At the r2SCANh level, K2CuNbS4 in Fddd, #70 shows a computed least direct gap of 2.78 eV, a density of 2.84 g/cm³ and an energy above competing phases of 9 meV/atom.
At the r2SCANh level, half-Heusler LiMgP in F-43m, #216 shows a computed least direct gap of 3.62 eV, a density of 1.93 g/cm³ and an energy above competing phases of -90 meV/atom.